Computed values

crystal; space group; functional; remark; Pugh's ratio B/G; longitudinal sound velocity vL [km/s]; shear wave velocity [km/s]; Debye-averaged speed of sound [km/s]; Debye temperature (ΘD) [K]; theoretical minimum κL [W/(m K)]
RbNa2Mn3(P2O7)2Cl; C2/c; r2SCAN+U; -; 1.75; 5.67; 3.23; 3.59; 451; 1.2
Y3Mg3PdAu2; P-62m; r2SCAN; metallic, and in good metals electrons carry most of the heat; 3.34; 3.92; 1.81; 2.04; 216; 0.53
TiVPtZn; F-43m, #216; r2SCAN; metallic, and in good metals electrons carry most of the heat; 1.88; 5.40; 3.01; 3.36; 408; 1.1
C9H7AgN2; P21, #4; r2SCAN+rVV10; -; 2.07; 3.11; 1.69; 1.88; 257; 0.76
Gd3Pd2; P21/c, #14; r2SCAN; metallic, and in good metals electrons carry most of the heat; 3.93; 3.23; 1.41; 1.59; 163; 0.40
CuZn3Al12; P4/mmm, #123; r2SCAN; metallic, and in good metals electrons carry most of the heat; 2.67; 5.96; 2.98; 3.34; 399; 1.1
Y3In4; R-3; r2SCAN; metallic, and in good metals electrons carry most of the heat; 2.90; 3.67; 1.78; 2.01; 201; 0.46
MoRhPd; I4mm, #107; r2SCAN; metallic, and in good metals electrons carry most of the heat; 2.30; 5.68; 2.98; 3.33; 405; 1.1
K3Na8Fe(NO3)2(SO4)6·6H2O; R-3, #148; r2SCAN+U+rVV10; -; 2.10; 4.89; 2.64; 2.95; 382; 1.1
Tl-1212 TlBa2YCu2O7; -; r2SCAN; -; 1.94; 5.18; 2.86; 3.19; 392; 1.0
Sr3Ca2Al5Sn; P-6m2, #187; r2SCAN; metallic, and in good metals electrons carry most of the heat; 1.74; 4.69; 2.68; 2.97; 293; 0.61
Y6IrSe5; C2/m, #12; r2SCAN; metallic, and in good metals electrons carry most of the heat; 1.56; 4.37; 2.57; 2.85; 291; 0.62